Computed values

Crystal, Space group, Method, Ta spin magnetic moment ms [μ_B], V spin magnetic moment ms [μ_B]
C15 V₂Ta, Fd3̄m, SCAN, 0.00, 0.00